tetragonal Ti₅Re₄Al [P4/mmm]
functional: r2SCAN
net magnetization: 0.00 Bohr magnetons per atom

cubic NaMg₆GaS₈ [Fm3̄m]
functional: r2SCANh
net magnetization: 0.00 Bohr magnetons per atom

tetragonal NdSBr [P4/nmm]
functional: revM06
net magnetization: 1.00 Bohr magnetons per atom

cubic PdCu₇ [Fm3̄m]
functional: r2SCAN
net magnetization: 0.00 Bohr magnetons per atom

rhombohedral ScTi₂CrO₆ [R3]
functional: r2SCAN
remark: doubtful
net magnetization: 0.10 Bohr magnetons per atom

trigonal Ti₁₀AuSn₆ [P3̄1m]
functional: r2SCAN
net magnetization: 0.31 Bohr magnetons per atom

α-iron
functional: RPBE
net magnetization: 2.23 Bohr magnetons per atom
measured: saturation moment per atom = 2.22 μB (ground state)

cubic Mg₃Cr₂Si₃O₁₂ [Ia3̄d]
functional: r2SCAN
net magnetization: 0.00 Bohr magnetons per atom

L12 Mn₃Ir
functional: optB86b-vdW
net magnetization: 0.34 Bohr magnetons per atom

monoclinic CaMnCl₆ [C2]
functional: r2SCAN+rVV10
net magnetization: 0.38 Bohr magnetons per atom

orthorhombic Cd₃MnS₃Se [Amm2]
functional: HSE06
net magnetization: 0.62 Bohr magnetons per atom

trigonal Hf₂FeCu₃Al₂ [P3m1]
functional: r2SCAN
net magnetization: 0.00 Bohr magnetons per atom